Calculated properties

Crystal & Space group & Case & Theory & Electronic heat capacity coefficient γ [mJ/(mol K²)] & measured \\
\hline
Cr & Fm-3m & - & PBEsol+DMFT & 6.119 & Cr (Im-3m): Sommerfeld coefficient = 1.42 mJ/(mol K²) \\
Ta3FeCo7Sn & R3m & at 3 GPa & PBEsol+DMFT & 58.46 & - \\
Pd$_{9}$Ni$_{7}$ & I4/mmm & - & PBEsol+DMFT & 214.4 & - \\
Pd5Ag2 & C2/c & (001) surface, 3.6 Å film & PBEsol+DMFT & 24.626 & - \\
Mn$_{2}$CrSi & Fm-3m & (110) surface, thickness t = 7.8 Å & PBEsol+DMFT & 24.644 & - \\
Co$_{2}$La$_{2}$GeSi & P4mm & - & PBEsol+DMFT & 30.084 & - \\
Ta$_{2}$NbZrSi$_{2}$ & P4mm & - & PBEsol+DMFT & 6.588 & - \\
Ti$_{3}$Y & Cmcm & - & PBEsol+DMFT & 9.824 & - \\
Fe$_{5}$TaTi$_{4}$ & P4/mmm & (110) surface, thickness t = 4.2 Å & PBEsol+DMFT & 40.32 & - \\
Zn$_{5}$RuSc & P4/mmm & +2.4% biaxial strain parallel to (001) & PBEsol+DMFT & 9.303 & - \\
Al$_{2}$NbZr$_{3}$C$_{2}$ & P3m1 & - & PBEsol+DMFT & 6.896 & - \\
VTaN$_{2}$ & P31m & - & PBEsol+DMFT & 1.132 & - \\
Mo$_{4}$ZrTa & F-43m & cell parameters taken from HfZrMo$_{4}$ & PBEsol+DMFT & 9.102 & - \\
Zn$_{2}$PdCoN & P4/mmm & - & PBEsol+DMFT & 11.315 & - \\
Y4RuCu3 & P4/mmm & - & PBEsol+DMFT & 13.032 & - \\
NbNi2 & Immm & - & PBEsol+DMFT & 6.747 & - \\
bcc niobium (Nb) & - & - & PBEsol+DMFT & 3.892 & Sommerfeld coefficient = 7.8 mJ/(mol K²) (bcc) \\
TiHf$_{2}$Hg & P4/mmm & - & PBEsol+DMFT & 10.404 & - \\
Ni$_{8}$N & Fm-3m & - & PBEsol+DMFT & 87.633 & - \\
TaRu2Al5 & I4/mmm & at 6 GPa & PBEsol+DMFT & 12.912 & - \\
FeCr2S4 & C2/m & -2.4% biaxial strain in the (001) plane & PBEsol+DMFT & 16.667 & - \\
Zr$_{3}$Fe$_{2}$Si$_{4}$ & C2/m & (010) surface, thickness t = 3.9 Å & PBEsol+DMFT & 21.213 & - \\
Ti$_{5}$B$_{3}$Si$_{2}$ & C2/m & - & PBEsol+DMFT & 11.29 & - \\
BaFeRhP2 & I-4m2 & -0.5% uniaxial strain along [001] & PBEsol+DMFT & 5.565 & - \\
Ta$_{2}$Nb$_{2}$CN$_{3}$ & Pm & - & PBEsol+DMFT & 8.552 & - \\
Ni$_{2}$Co$_{4}$FeHf$_{2}$ & C2 & - & PBEsol+DMFT & 86.346 & - \\
TiAlPt10P2 & I4/mmm & - & PBEsol+DMFT & 18.20 & - \\
Cu$_{2}$Ca$_{3}$O$_{4}$Br$_{2}$ & I4/mmm & 2D sheet, thickness of 2 layers & PBEsol+DMFT & 14.71 & - \\
Ga$_{2}$AlCo$_{2}$ & P-3m1 & - & PBEsol+DMFT & 15.440 & - \\
SnCo$_{4}$Hf$_{8}$Sb$_{3}$ & Cm & - & PBEsol+DMFT & 28.77 & - \\
LaYCoNiSe6 & R3 & - & PBEsol+DMFT & 23.12 & - \\
SnMo$_{2}$Hf & P2$_{1}$/m & - & PBEsol+DMFT & 7.228 & - \\